Calculations on Mn₃TeI₄ [R3m, rhombohedral] with r²SCAN+U+rVV10 yield a magnetisation with spins free to turn of 0.00 T and a net moment per magnetic atom with spins free to turn of 0.00 μB.